Calculated properties

compound; space group; method; remark; result
orthorhombic Cr₅Rh₆Cu; #71; r²SCAN; -; unit cell volume (Z = 2) 322.1 Å³
trigonal Mg₂CdZn₃O₆; #156; HSE; -; "unit cell volume 121.5 Å³; number of atoms in the cell 12; volume per atom 10.12 Å³"
tetragonal LiGdAg₂; #123; PET-OMat-S (machine-learned potential); -; "cell volume V 88.24 Å³; number of atoms in the cell 4; volume per atom 22.06 Å³"
Mg3Pd2PtGa3; P-62m; GGA-PBEsol; -; "unit cell volume 146.8 Å³; number of formula units Z 1"
rhombohedral HgZnSe₂; #160; DFT-LDA; -; "unit cell volume (hexagonal axes) 295.3 Å³; number of formula units Z 3"
cubic GaIn₃N₄; #215; r²SCAN; -; "unit cell volume 116.0 Å³; number of formula units Z 1; volume per atom 14.50 Å³"
monoclinic ordered Sn₀.₂₅Ge₀.₇₅Se₂; #5; r²SCAN; -; volume of the conventional unit cell (24 atoms) 704.0 Å³
trigonal CdTe; #156; PET-OMAD-S (machine-learned potential); -; unit cell volume (Z = 10) 685.3 Å³
monoclinic La₁₆Mo₇TeO₄₈; #8; HSEsol; -; unit cell volume (144 atoms) 2254 Å³
monoclinic MnAu₄; #12; GGA-PBEsol; not the ground state; "unit-cell volume (Z = 2) 164.6 Å³; volume per atom 16.46 Å³"
cubic TiIrCoPt; #216; DFT-LDA; -; unit-cell volume (Z = 4) 216.3 Å³
Cs4Ag2AsSb; Amm2; MACE-MPA-0+D3(BJ) (machine-learned potential); -; "volume of the conventional unit cell 607.9 Å³; number of formula units Z 2"
rhombohedral Y₂Ti₂Si₃; #166; r²SCAN; -; "volume of the unit cell (hexagonal axes, Z = 3) 454.9 Å³; volume per atom 21.66 Å³"
tetragonal TiAl; #141; DFT-LDA; -; "unit cell volume 123.9 Å³; number of formula units Z 4"
orthorhombic HoPd₂Pb; #59; r²SCAN; -; "unit cell volume 158.2 Å³; number of formula units Z 2"
Hf3Co8Cu; R3m; r²SCAN; -; unit cell volume (hexagonal axes, 36 atoms) 470.1 Å³